{"compound": "NiAl", "space_group": "P213", "method": "HISS+SOC", "cell volume V [Å³]": 94.54, "number of atoms in the cell": 8}